Calculated properties

Compound; Symmetry; Case; Method; Wire-grid extinction ratio at 365 nm [dB]; Wire-grid transmittance at 365 nm [%]
Hf3MnPt12; P4/mmm; -; Meep, on r2SCAN; 37.1; 66
CuPdO2; Pmmm; -; Meep, on r2SCAN+U; 6.8; 80
Zr6ReOs2; Cmcm; gap: HSE06, wavelength: 365, period: 100, width: 30, height: 150; Meep, on r2SCAN; 39.9; 64
Al2Hf5N3; R-3m; -; Meep, on r2SCAN; 26.4; 66
Ni2CrSe4; C2/m; gap: HSE06, wavelength: 365, period: 100, width: 30, height: 150; Meep, on r2SCAN; 21.2; 65
MnP-type VAs; Pnma; gap: HSE06, wavelength: 365, period: 100, width: 30, height: 150; Meep, on PBEsol; 35.6; 63
FeRh15O24; R3; gap: HSE06, wavelength: 365, period: 100, width: 30, height: 150; Meep, on r2SCAN+U with the gap of HSE06; 38.2; 58
HfGeVO6; P2/c; gap: HSE06, wavelength: 365, period: 100, width: 30, height: 150; Meep, on r2SCAN+U with the gap of HSE06; 1.3; 93